We ran MACE-MPA-0+D3(BJ) (machine-learned potential) on AgNO3 in R-3c and found that its unit cell volume (hexagonal axes) is 410.2 Å³ and its number of formula units Z is 6.

When SrAl₂S₄ in Fdd2, orthorhombic is calculated with r2SCAN, the volume of the unit cell (56 atoms) is 1320 Å³.

When CaLa₃Te₄ in Cmmm, orthorhombic is calculated with r²SCAN+rVV10, the conventional cell volume (Z = 2) is 532.0 Å³.

When HfZr₅N₈ in I4̄, tetragonal is calculated with PET-OMat-S (machine-learned potential), the cell volume is 445.3 Å³ and the number of formula units Z is 2.

We ran r²SCAN+rVV10 on InGa₃Sb₄ in Pmn2₁, orthorhombic and found that its volume of the unit cell is 477.8 Å³, its number of formula units Z is 2 and its volume per atom is 29.86 Å³.

We ran rMS-RPBEl on KGaPH in P3m1, trigonal and found that its unit cell volume (4 atoms) is 85.38 Å³.

When Sn2Si4C5Ge in Pmm2 is calculated with HSE06, the cell volume is 161.2 Å³ and the number of formula units Z is 1.

We ran PET-OMat-S (machine-learned potential) on rhombohedral Sb in R-3m and found that its volume of the unit cell (hexagonal axes) is 192.1 Å³, its number of atoms in the cell is 6 and its volume per atom is 32.02 Å³.

When Ti2AlN in P63/mmc is calculated with CHGNet 0.3.0 (machine-learned potential), the unit cell volume is 105.9 Å³ and the number of formula units Z is 2.

When TiTaFe₄Al₂ in P4/mmm, tetragonal is calculated with OFR2, the cell volume V is 99.20 Å³, the number of atoms in the cell is 8 and the volume per atom is 12.40 Å³.

We ran r²SCANh on Zn₂TiO₄ in Imma, orthorhombic and found that its unit cell volume (28 atoms) is 300.2 Å³.

We ran PBE on Na2FBr in Pmmn and found that its conventional cell volume (Z = 2) is 162.1 Å³.